When Pt3Be on top of a-HfO2 is calculated with r2SCAN with HSE06 band edges (remark: a learned potential made the glass; doubtful), the p-type SBH is 3.06 eV.

We ran r2SCAN with HSE06 band edges on crystalline Ta3HfC4 on amorphous HfO2 (remark: a learned potential made the glass; doubtful) and found that its p-type SBH is 4.029 eV.